Ti5In in P-62m, (0001) plane strained biaxially by +0.5%; DFT (r2SCAN); lattice parameter a 5.125 angstrom; c 4.743 angstrom; ρ 5.451 g/cc; mean nearest-neighbour (NN) spacing 2.916 angstrom; shortest bond length from Ti to its first coordination sphere 2.910 angstrom; first-shell Ti bond distance (max.) 2.978 angstrom
Sn3SSe5 in P3m1; rVV10; lattice parameter a 3.902 angstrom; c 18.05 angstrom; ρ 5.465 g/cc; mean nearest-neighbour (NN) spacing 2.753 angstrom
Sr3Bi2Se6 in R-3m, +1.2% [1-100] uniaxial strain; r2SCAN+D3(BJ); lattice parameter a 4.333 angstrom; c 61.12 angstrom; ρ 5.832 g/cc; mean nearest-neighbour (NN) spacing 3.010 angstrom; shortest bond length from Se to its first coordination sphere 2.879 angstrom; first-shell Se bond distance (max.) 3.140 angstrom
ordered Mg0.5Zn0.5O in Cmmm, (001) plane strained biaxially by +1%; DFT (r2SCAN); lattice parameter a 7.844 angstrom; b-axis length 7.858 angstrom; c 3.237 angstrom; ρ 4.050 g/cc; mean nearest-neighbour (NN) spacing 1.950 angstrom; shortest bond length from O to its first coordination sphere 1.940 angstrom
ZrRhGa in P-62m, substitutional scandium on the zirconium site (Sc_{Zr}), doped with 5.56% scandium; DFT (r2SCAN) (remark: doubtful: the cells may differ in a second way, such as a distortion that only some of them made, so their differences needn't come from the stated change); lattice parameter a 7.218 angstrom; c 3.363 angstrom; ⟨d⟩ from the doped site to its 13 NNs 2.975 angstrom; relative change in mean atomic volume -0.057 %
Nb3Rh in Pm-3n, -1% biaxial strain in the (111) plane; DFT (r2SCAN); lattice parameter a 5.132 angstrom; ρ 9.377 g/cc; mean nearest-neighbour (NN) spacing 2.637 angstrom; shortest bond length from Rh to its first coordination sphere 2.851 angstrom; first-shell Rh bond distance (max.) 2.887 angstrom; strain perpendicular to the (111) plane 1.096 %; vs expt.: unstrained Nb3Rh (A15, Pm-3n): a = 5.115 Å
La2Ir5PtCd in Cm, 20 GPa; DFT (r2SCAN); lattice parameter a 9.499 angstrom; b-axis length 5.443 angstrom; c 6.128 angstrom; ρ 16.21 g/cc; mean nearest-neighbour (NN) spacing 2.638 angstrom; shortest bond length from La to its first coordination sphere 2.912 angstrom
SrNbNO2 in I4cm; hybrid DFT (HSE06); lattice parameter a 5.562 angstrom; c 8.624 angstrom; ρ 5.639 g/cc; mean nearest-neighbour (NN) spacing 2.039 angstrom; mean nearest-neighbour (NN) distance of niobium for a coordination number of 5 1.976 angstrom
8H-SiC, (11-20) plane strained biaxially by -2.4%; hybrid DFT (HSE06); lattice parameter a 3.024 angstrom; c 19.61 angstrom; ρ 3.373 g/cc; mean nearest-neighbour (NN) spacing 1.849 angstrom; shortest bond length from C to its first coordination sphere 1.848 angstrom; first-shell C bond distance (max.) 1.868 angstrom; vs expt.: unstrained SiC (8H, P63mc): a = 3.079, c = 20.147 Å (300 K); unstrained SiC (phase not stated): density 3200 kg/m³ (filament)
Ru2Ga in P21/m; DFT (r2SCAN); lattice parameter a 2.889 angstrom; b-axis length 4.322 angstrom; c 6.669 angstrom; ρ 11.11 g/cc; mean nearest-neighbour (NN) spacing 2.573 angstrom; mean nearest-neighbour (NN) distance of ruthenium for a coordination number of 10 2.660 angstrom
Ba3LaO4 in C2/m, (001) plane strained biaxially by -3%; DFT (r2SCAN); lattice parameter a 12.38 angstrom; b-axis length 3.691 angstrom; c 6.844 angstrom; ρ 6.646 g/cc; mean nearest-neighbour (NN) spacing 2.557 angstrom; shortest bond length from La to its first coordination sphere 2.479 angstrom
Ba3SrCu4O8 in Cm; DFT (r2SCAN); lattice parameter a 7.760 angstrom; b-axis length 8.046 angstrom; c 8.421 angstrom; ρ 5.727 g/cc; mean nearest-neighbour (NN) spacing 2.061 angstrom; cell angle beta (conventional cell) 103.5 deg